amorphous In53Ga28Sn12Hf7 oxide was studied in r²SCAN with HSE06's shift (remark: a learned potential made the glass), where its index of refraction at 633 nm equals 2.057.

In$_{23.5}$Sn$_{13.8}$O$_{62.8}$ glass was studied in r²SCAN with HSE06's shift (remark: a learned potential made the glass), where its index of refraction at 633 nm equals 2.124.